DFT results

When monoclinic CsAsS3 [C2/m] is calculated with r²SCAN+rVV10, for its lowest face, the E_surf is 0.14 J m-2 and the ionization potential of the surface is 4.28 eV. We ran DFT-r2SCAN on tetragonal Ag2BeSnS4 [I-42m] and found that its in-plane (ab) electron effective mass is 0.18 m0 and its effective electron mass in the c direction is 0.39 m0. We ran DFT-r2SCAN on rhombohedral Rb2Hg(SeO3)2 [R-3m] and found that its upper limit of the phonon spectrum is 808 cm⁻¹, its mean vibrational frequency is 274 cm⁻¹, its first-moment Debye temperature is 525 K, its largest gap in the phonon spectrum is 203 cm⁻¹, its zero-point vibrational energy is 50.9 meV atom⁻¹ and its specific heat at constant volume at 298 K is 0.362 J/g·K. When LiF(100)/BeO(10-10) is calculated with r²SCAN+rVV10, the interface separation energy is 0.863 J m-2, the shortest interatomic distance across the interface is 1.61 Å and the interface dipole potential is -1.06 eV.